Calculated properties

| compound | method | remark | log10 of the holes per cm³ | supersaturation [eV] |
|---|---|---|---|---|
| aluminum-doped 4H-SiC with a doping concentration of 10^20.25 cm⁻³, annealed at 1250 °C after growth at 2200 °C, an anion share of 1 and a hydrogen pressure of 10^−3 bar | HSE06 defect energies in mass action | hydrogen from H2 or its compound with the anion, whichever gives it the lower chemical potential | 19.29 | -0.0486 |